crystal; space group; system; functional; remark; result
MgHfO3; R-3; electrons; r2SCAN + spin-orbit coupling; -; "highest power factor normalised by the relaxation time at room temperature 34 ×10¹⁰ W/(m K² s); highest power factor normalised by the relaxation time at 600 K 43 ×10¹⁰ W/(m K² s); highest power factor normalised by the relaxation time at 900 K 45 ×10¹⁰ W/(m K² s)"
Zn2SnO4; Cmmm; holes; r2SCAN + spin-orbit coupling; The undoped crystal's own electrons and holes change the coefficient by 10 μV/K or more up to 10¹⁸ per cm³ at 900 K, and the second set's often at heavier doping and lower temperature too. Those values hang on the gap, and on giving electrons and holes the same relaxation time. r2SCAN usually makes a gap too narrow. HSE06 gives these bands a gap of 2.49 eV; "highest power factor normalised by the relaxation time at room temperature 27 ×10¹⁰ W/(m K² s); highest power factor normalised by the relaxation time at 600 K 48 ×10¹⁰ W/(m K² s); highest power factor normalised by the relaxation time at 900 K 59 ×10¹⁰ W/(m K² s)"
Sr3SnSe4; Pmm2; conduction-band electrons; r2SCAN + spin-orbit coupling; The undoped crystal's own electrons and holes change the coefficient by 10 μV/K or more up to 10¹⁸ per cm³ at 900 K, and the second set's often at heavier doping and lower temperature too. Those values hang on the gap, and on giving electrons and holes the same relaxation time. r2SCAN usually makes a gap too narrow. HSE06 gives these bands a gap of 0.98 eV; "highest power factor normalised by the relaxation time at room temperature 4.5 ×10¹⁰ W/(m K² s); highest power factor normalised by the relaxation time at 600 K 8.9 ×10¹⁰ W/(m K² s); highest power factor normalised by the relaxation time at 900 K 19 ×10¹⁰ W/(m K² s)"
NiP2Se6; C2; holes; HSE06 + spin-orbit coupling; -; "highest power factor normalised by the relaxation time at room temperature 8.0 ×10¹⁰ W/(m K² s); highest power factor normalised by the relaxation time at 600 K 19 ×10¹⁰ W/(m K² s); highest power factor normalised by the relaxation time at 900 K 28 ×10¹⁰ W/(m K² s)"
HfPN3; C2/c; holes; HSE06 + spin-orbit coupling; -; "highest power factor normalised by the relaxation time at room temperature 6.7 ×10¹⁰ W/(m K² s); highest power factor normalised by the relaxation time at 600 K 17 ×10¹⁰ W/(m K² s); highest power factor normalised by the relaxation time at 900 K 27 ×10¹⁰ W/(m K² s)"
Sr5CaO6; C2/m; conduction-band electrons; HSE06 + spin-orbit coupling; -; "highest power factor normalised by the relaxation time at room temperature 11 ×10¹⁰ W/(m K² s); highest power factor normalised by the relaxation time at 600 K 30 ×10¹⁰ W/(m K² s); highest power factor normalised by the relaxation time at 900 K 51 ×10¹⁰ W/(m K² s)"
LuAlO3; Imma; holes; r2SCAN + spin-orbit coupling; -; "highest power factor normalised by the relaxation time at room temperature 16 ×10¹⁰ W/(m K² s); highest power factor normalised by the relaxation time at 600 K 32 ×10¹⁰ W/(m K² s); highest power factor normalised by the relaxation time at 900 K 43 ×10¹⁰ W/(m K² s)"
Ca2HfSnO6; P2_1/c; conduction-band electrons; r2SCAN + spin-orbit coupling; -; "highest power factor normalised by the relaxation time at room temperature 11 ×10¹⁰ W/(m K² s); highest power factor normalised by the relaxation time at 600 K 32 ×10¹⁰ W/(m K² s); highest power factor normalised by the relaxation time at 900 K 55 ×10¹⁰ W/(m K² s)"
Na2UTe2O10; C2/m; conduction-band electrons; r2SCAN + spin-orbit coupling; The electrons are so heavy that they may hop rather than move in bands, which the calculation assumes; "highest power factor normalised by the relaxation time at room temperature 2.6 ×10¹⁰ W/(m K² s); highest power factor normalised by the relaxation time at 600 K 1.6 ×10¹⁰ W/(m K² s); highest power factor normalised by the relaxation time at 900 K 1.2 ×10¹⁰ W/(m K² s)"
ZnGeAsP; Cc; holes; r2SCAN + spin-orbit coupling; -; maximum power factor divided by relaxation time at room temperature with a Seebeck coefficient magnitude of at least 100 μV/K 9.2 ×10¹⁰ W/(m K² s)
BaAgVS4; P2_1/m; holes; r2SCAN + spin-orbit coupling; The undoped crystal's own electrons and holes change the coefficient by 10 μV/K or more up to 10¹⁸ per cm³ at 900 K, and the second set's often at heavier doping and lower temperature too. Those values hang on the gap, and on giving electrons and holes the same relaxation time. r2SCAN usually makes a gap too narrow; highest power factor normalised by the relaxation time at room temperature 11 ×10¹⁰ W/(m K² s)
wadeite (K2ZrSi3O9); -; conduction-band electrons; r2SCAN + spin-orbit coupling; -; "highest power factor normalised by the relaxation time at 600 K 21 ×10¹⁰ W/(m K² s); highest power factor normalised by the relaxation time at 900 K 25 ×10¹⁰ W/(m K² s)"